r²SCAN run on Zr2RhPd5 [Pbam] finished: unit cell volume = 253.4 Å³, number of formula units Z = 2
r²SCAN+rVV10 run on Cs2Sb2TeS3 [P-1] finished: unit cell volume = 599.2 Å³, number of formula units Z = 2, volume per atom = 37.45 Å³
PET-OMat-S (machine-learned potential) run on WNb2AlC2 [P3m1] finished: unit cell volume = 159.8 Å³, number of atoms in the cell = 12, volume per atom = 13.31 Å³
r²SCAN run on Hf9Al8B12 [P-3m1] finished: unit cell volume (29 atoms) = 374.1 Å³
r²SCAN run on Sr3SnSe4 [Pmm2] finished: unit cell volume (8 atoms) = 243.0 Å³
r²SCAN run on ScTi2N3 [P6_3/mmc] finished: unit cell volume = 121.7 Å³, number of atoms in the cell = 12
GGA-PBEsol run on ordered Cs0.5Rb1.5Se3 [Cm] finished: unit cell volume = 662.9 Å³, number of atoms in the cell = 20, volume per atom = 33.15 Å³
GGA-PBEsol run on ScZrAl [P4/nmm] finished: unit cell volume = 122.0 Å³, number of formula units Z = 2
r²SCAN run on LuSbO2 [C2/m] finished: unit cell volume (8 atoms) = 133.9 Å³
r²SCAN run on TiO2 (titanium dioxide) [P3_121] finished: unit cell volume = 177.1 Å³, number of atoms in the cell = 9, volume per atom = 19.68 Å³
PET-OMAD-S (machine-learned potential) run on AuSnSb [P-43m] finished: unit cell volume = 305.0 Å³, number of atoms in the cell = 12
SOGGA run on Fe6BSi2 [P-62m] finished: unit cell volume = 92.89 Å³, number of atoms in the cell = 9, volume per atom = 10.32 Å³
PET-OMAD-S (machine-learned potential) run on PdCuAu6 [I4/mmm] finished: unit cell volume (Z = 2) = 255.5 Å³, volume per atom = 15.97 Å³
optPBE-vdW run on LiHS (lithium hydrosulfide) [Ama2] finished: unit cell volume (Z = 4) = 190.9 Å³
HSE12s run on Ta2Nb3Te4 [Cm] finished: unit cell volume = 384.9 Å³, number of formula units Z = 2, volume per atom = 21.39 Å³
r²SCAN+rVV10 run on NiMn2P3O9F3 [P-3m1] finished: unit cell volume (36 atoms) = 422.3 Å³
GGA-PBE run on Li2Cu2SnS4 [I-42m] finished: unit cell volume (Z = 2) = 363.1 Å³
rev-vdW-DF2 run on ZrTiS4 [C2/m] finished: unit cell volume = 247.3 Å³, number of formula units Z = 2, volume per atom = 20.61 Å³
r²SCAN run on Ba3Pb2Si2 [Immm] finished: unit cell volume (14 atoms) = 486.8 Å³, volume per atom = 34.77 Å³
HSE run on WSn2 [Fddd] finished: unit cell volume = 990.8 Å³, number of atoms in the cell = 48, volume per atom = 20.64 Å³
r²SCAN run on HfCu2 [I4/mmm] finished: unit cell volume = 89.01 Å³, number of atoms in the cell = 6, volume per atom = 14.83 Å³
r²SCAN run on B1 yttrium monosulfide finished: unit cell volume = 168.8 Å³, number of formula units Z = 4, volume per atom = 21.10 Å³
r²SCAN run on BaIrTe3 [Pnma] finished: unit cell volume = 613.4 Å³, number of formula units Z = 4
HSE run on K2S2O7 [Imm2] finished: unit cell volume = 386.3 Å³, number of formula units Z = 2
rMS-RPBEl run on NpPd2Si2 [I4/mmm] (remark: not the ground state) finished: unit cell volume (10 atoms) = 167.6 Å³
r²SCAN run on SrCaAgGe [F-43m] finished: unit cell volume (16 atoms) = 420.3 Å³, volume per atom = 26.27 Å³
PET-OMAD-S (machine-learned potential) run on TaHfN [P31m] finished: unit cell volume (9 atoms) = 125.6 Å³
SevenNet-0 (machine-learned potential) run on Cs2SiF6 (cesium fluorosilicate) [Fm-3m] finished: unit cell volume = 743.9 Å³, number of atoms in the cell = 36
optB86b-vdW run on K2CuNbS4 [Fddd] finished: unit cell volume = 1636 Å³, number of atoms in the cell = 64
GGA-PBEsol run on HfAuIn [I4/mmm] finished: unit cell volume (12 atoms) = 255.7 Å³
r²SCAN run on Mg2Pt [Fm-3m] finished: unit cell volume = 241.4 Å³, number of formula units Z = 4
GGA-PBEsol run on NiCo2B [Pnma] finished: unit cell volume = 144.7 Å³, number of atoms in the cell = 16, volume per atom = 9.041 Å³